Computed values

BaCo$_{2}$Ge$_{2}$ (I4/mmm, tetragonal)
functional: r2SCAN
density: 6.79 g/cm³

Y2Pt3Sn3 (P63/mcm), no spin
functional: r2SCAN
density: 10.23 g/cm³
cohesive energy: 5.27 eV/atom
states at Fermi level: 0.366 per eV per atom

Bi$_{4}$(Te$_{2}$O$_{10}$)(IO$_{3}$)$_{2}$Cl$_{2}$ (Cc, monoclinic)
functional: r2SCAN
density: 6.45 g/cm³
energy above competing phases: -11 meV/atom
cohesive energy: 3.46 eV/atom

Hg$_{2}$Ge (Fm$\bar{3}$m, cubic)
functional: PBEsol
density: 11.03 g/cm³
mean distance to the nearest neighbour: 2.851 Å
lattice constant a: 6.583 Å
mean distance from the Hg site to its 4 nearest neighbours: 2.851 Å

LuMoO$_{4}$(IO$_{3}$) (P3, trigonal)
functional: r2SCAN+D4
density: 5.55 g/cm³

SmAuAs$_{2}$ (P4/nmm, tetragonal)
functional: r2SCAN+rVV10
density: 9.93 g/cm³
energy above competing phases: 40 meV/atom
states at Fermi level: 0.19 per eV per atom

Li2Mn2OSe2 (I4/mmm)
functional: r2SCAN+rVV10
density: 4.38 g/cm³
energy above competing phases: 32 meV/atom
cohesive energy: 4.03 eV/atom

ThIrPN (P4/nmm, tetragonal), NSP calculation
functional: r2SCAN
density: 11.31 g/cm³
cohesive energy: 6.74 eV/atom
states at Fermi level: 0.269 per eV per atom

LiOH·2H$_{2}$O (Fdd2, orthorhombic)
functional: r2SCAN+rVV10
density: 1.49 g/cm³
energy above competing phases: 27 meV/atom
cohesive energy: 3.68 eV/atom

GdBrCl (R3m, rhombohedral)
functional: r2SCAN+rVV10
density: 5.42 g/cm³
energy above competing phases: -4 meV/atom
cohesive energy: 4.56 eV/atom

SrZn2 (P63/mmc)
functional: r2SCAN
density: 5.44 g/cm³
energy above competing phases: 48 meV/atom
cohesive energy: 1.78 eV/atom
states at Fermi level: 0.49 per eV per atom

KH$_{3}$TeO$_{4}$ (Pna2$_{1}$, orthorhombic)
functional: r2SCAN+rVV10
density: 3.24 g/cm³
energy above competing phases: 29 meV/atom
cohesive energy: 3.70 eV/atom

TiAs2S5 (C2)
functional: r2SCAN+rVV10
density: 3.44 g/cm³
energy above competing phases: 57 meV/atom
cohesive energy: 3.91 eV/atom

BiScTe$_{3}$ (C2/m, monoclinic)
functional: r2SCAN+rVV10
density: 6.45 g/cm³
energy above competing phases: 41 meV/atom
cohesive energy: 3.67 eV/atom

Ta$_{5}$SeS (I4mm, tetragonal)
functional: r2SCAN
density: 13.11 g/cm³
cohesive energy: 6.98 eV/atom
states at Fermi level: 0.613 per eV per atom

dichlorine monoxide (Cl$_{2}$O) (I4$_{1}$/amd, tetragonal)
functional: r2SCAN
density: 2.12 g/cm³
energy above competing phases: 297 meV/atom
cohesive energy: 1.60 eV/atom

Ce2Mn2Co15 (R-3m)
functional: r2SCAN
density: 8.58 g/cm³
cohesive energy: 4.56 eV/atom
states at Fermi level: 0.76 per eV per atom

TaTeSe (Cm)
functional: r2SCAN+rVV10
density: 8.66 g/cm³
cohesive energy: 5.17 eV/atom
states at Fermi level: 0.40 per eV per atom

Mg$_{2}$Ni$_{3}$O$_{8}$ (R$\bar{3}$m, rhombohedral)
functional: r2SCAN+U
density: 4.35 g/cm³

KEuGeS$_{4}$ (P2$_{1}$, monoclinic)
functional: PBE
density: 3.40 g/cm³
energy above competing phases: 29 meV/atom
cohesive energy: 3.81 eV/atom
states at Fermi level: 0.78 per eV per atom
lab value: KEuGeS4 (monoclinic): density 3.671 g/cm³ (167 K, calculated from X-ray cell)

Na$_{2}$Ba$_{2}$Po$_{2}$O (I4/mmm, tetragonal)
functional: r2SCAN
density: 5.64 g/cm³
energy above competing phases: 31 meV/atom
cohesive energy: 3.66 eV/atom

ZrPtAu (Pnma, orthorhombic)
functional: PBEsol
density: 15.18 g/cm³
states at Fermi level: 0.36 per eV per atom

Zn$_{2}$BeMoN$_{4}$ (Pc, monoclinic)
functional: r2SCAN+rVV10
density: 5.59 g/cm³
energy above competing phases: 16 meV/atom
cohesive energy: 4.63 eV/atom

Na$_{7}$B$_{3}$N$_{3}$Cl$_{7}$ (Pmm2, orthorhombic)
functional: r2SCAN
density: 2.10 g/cm³
energy above competing phases: 33 meV/atom
cohesive energy: 4.33 eV/atom